compound	space group	functional	remark	result
monoclinic strontium tin oxide	C2/m	SevenNet-l3i5+D3(BJ) (machine-learned potential)	-	unit cell volume (20 atoms) 303.6 Å³
YScNb2Ge2	P4mm	hybrid DFT (HSE06)	-	unit cell volume 120.5 Å³; number of atoms in the cell 6
orthorhombic N4Zr5	Cmmm	DFT (r2SCAN)	-	unit cell volume 482.8 Å³; number of atoms in the cell 36
tetragonal Au5HfZn4	P4/mmm	DFT (PBEsol)	-	unit cell volume 159.8 Å³; number of formula units Z 1; volume per atom 15.98 Å³
EuPd2Sn2	P4/nmm	DFT (r2SCAN)	-	unit cell volume 226.8 Å³; number of atoms in the cell 10
monoclinic InRbTe	P2_1/m	PET-MAD-S 1.6 (machine-learned potential)	-	unit cell volume 235.6 Å³; number of atoms in the cell 6
triclinic HfO8Si2Sn	P-1	MACE-MPA-0 (machine-learned potential)	-	unit cell volume (Z = 1) 121.3 Å³; volume per atom 10.11 Å³
Ta10PdPt	C2/m	DFT (r2SCAN)	-	unit cell volume 417.1 Å³; number of atoms in the cell 24; volume per atom 17.38 Å³
hexagonal C4Hf6Pb3	P-6m2	DFT (r2SCAN)	-	unit cell volume 229.4 Å³; number of formula units Z 1; volume per atom 17.65 Å³
monoclinic Ba2S4Sn	P2_1/m	DFT (PBEsol)	-	unit cell volume (14 atoms) 400.3 Å³
monoclinic BeF6GdRb	P2_1/m	DFT (r2SCAN)	-	unit cell volume 254.2 Å³; number of formula units Z 2
trigonal CKO2Ti2	P-3m1	DFT (r2SCAN)	-	unit cell volume (6 atoms) 69.18 Å³; volume per atom 11.53 Å³
Cs2InCrCl6	Fm-3m	hybrid DFT (HSE06)	not the ground state	unit cell volume 1256 Å³; number of atoms in the cell 40
monoclinic AlInN2	Cm	r2SCAN+rVV10	-	unit cell volume 611.0 Å³; number of formula units Z 12; volume per atom 12.73 Å³
monoclinic gadolinium sesquioxide	C2/m	r2SCAN+rVV10	-	unit cell volume (30 atoms) 429.3 Å³
InGaS2	P-6m2	DFT (LDA)	-	unit cell volume (8 atoms) 182.7 Å³
tetragonal Ga2HfZn	P4/mmm	DFT (r2SCAN)	-	unit cell volume 64.56 Å³; number of formula units Z 1; volume per atom 16.14 Å³
tetragonal Ca2O6SnTi	P4/mmm	DFT (LDA)	-	unit cell volume 118.8 Å³; number of formula units Z 1; volume per atom 11.88 Å³
orthorhombic Al3CuNiRh	Amm2	HSEsol	-	unit cell volume 154.2 Å³; number of atoms in the cell 12
tetragonal Ga2GeS	I-42d	MACE-MPA-0+D3(BJ) (machine-learned potential)	-	unit cell volume 352.2 Å³; number of formula units Z 4; volume per atom 22.01 Å³
hexagonal Al3C8V12	P6_3/mcm	DFT (PBEsol)	-	unit cell volume 488.1 Å³; number of formula units Z 2
BaAuAlSn2	I4mm	DFT (r2SCAN)	-	unit cell volume (Z = 2) 263.3 Å³
monoclinic Al7Ga3Zn2	P2/m	DFT (r2SCAN)	-	unit cell volume 199.3 Å³; number of formula units Z 1
Cl3F	Cmc21	HSE06+D3	-	unit cell volume 458.1 Å³; number of atoms in the cell 16